Computed values

With isotropic Eliashberg theory in PBEsol, we obtain for RaAgO$_2$ in P4/mmm a superconducting temperature by isotropic Eliashberg theory of 0.0 K. Calculations on AgBaLaTe$_3$ in Cmcm with hybrid DFT (HSE06) yield a calculated band gap of 1.57 eV. Calculations on InBNSb in R3m with DFT (LDA) yield a density of states within about 0.2 eV of the Fermi level of 0.121 states/eV per atom. With r2SCAN with the coupling to phonons, we obtain for La2PBr2 in P-3m1 a Sommerfeld coefficient γ in r2SCAN of 5.03 mJ/(mol K²). Calculations on CaMg9O10 in Pmmm with DD-RSH-CAM yield a calculated band gap of 8.06 eV. Calculations on NiBO$_3$ in C2/c with r2SCAN+rVV10 (remark: the magnetic order is undecided) yield a net magnetic moment of 0.20 μB/atom. Calculations on Ti$_2$Ni$_3$Si in P6$_3$/mmc with DFT (r2SCAN) yield a density of 6.71 g/cm³, an energy above competing phases of 19 meV/atom, a cohesive energy of 5.30 eV/atom and a states at Fermi level of 0.86 per eV per atom. Calculations on AgCuRu in P3m1 with DFT (r2SCAN) yield a lowest optical phonon at the zone centre (negative if imaginary) of 76.27 cm⁻¹.